First-principles data

[r2SCAN shifted to the HSE06 gap] lutetium hafnate (Lu2Hf2O7) [C2/m, no. 12]: n (λ = 589 nm, E nearly ⊥ ab) = 1.86, real part of the refractive index for E ∥ b at 589 nm = 1.87, refractive index at 589 nm in a direction 3° from the a axis = 1.89
[r2SCAN+rVV10 shifted to the HSE06 gap] germanium difluoride (GeF2) [C2/c, no. 15]: real part of the refractive index for E ∥ b at 589 nm = 1.72, n (E ∥ a, λ = 589 nm) = 1.73, index of refraction at 589 nm for light polarized perpendicular to the ab-plane = 1.84